Simulation summary

r²SCAN+rVV10 run on Ba2ZnHfTe5 in Cmc21 finished: m*h,a = 0.78 m_0, c-axis hole mass mh,c = 0.82 m_0, hole effective mass along b = 1.0 m_0
r²SCAN+rVV10 run on KNa2MnS4 in I-42m finished: basal-plane hole effective mass = 4.4 m_0, c-axis hole mass mh,c = 2.5 m_0